First-principles data

crystal & space group & case & method & result \\
\hline
Y4N2S3 & #12 & temperature: 300 K & r2SCAN & median speed (heat carriers along the best direction) 2.4 km/s; median lifetime (heat carriers along the best direction) 16 ps \\
cobalt chromium selenide (CoCrSe2) & #25 & temperature: 600 K & r²SCAN+rVV10 & median speed (heat carriers along the best direction) 1.9 km/s; median lifetime (heat carriers along the best direction) 12 ps \\
YAcO2Se & P4mm & at 300 K & r2SCAN & median speed (heat carriers along the best direction) 2.1 km/s; median lifetime (heat carriers along the best direction) 32 ps \\
calcium bismuth ruthenium oxide (CaBiRuO6) & #163 & temperature: 600 K & r2SCAN & median speed (heat carriers along the worst direction) 1.5 km/s; median lifetime (heat carriers along the worst direction) 7.2 ps \\
lead bismuth telluride (PbBi4Te7) & #164 & temperature: 300 K & r²SCAN+rVV10 & median speed (heat carriers along the worst direction) 0.81 km/s; median lifetime (heat carriers along the worst direction) 52 ps \\
WMoTeSeS2 & P3m1 & at 600 K & r²SCAN+rVV10 & median speed (heat carriers along the best direction) 2.3 km/s; median lifetime (heat carriers along the best direction) 18 ps \\
alpha-cobalt metavanadate & - & temperature: 600 K & r²SCAN+U & median speed (heat carriers along the worst direction) 1.9 km/s; median lifetime (heat carriers along the worst direction) 0.57 ps \\
AgAl5Se8 & P-42m & at 300 K & r²SCAN+rVV10 & median speed (heat carriers along the worst direction) 1.2 km/s; median lifetime (heat carriers along the worst direction) 48 ps \\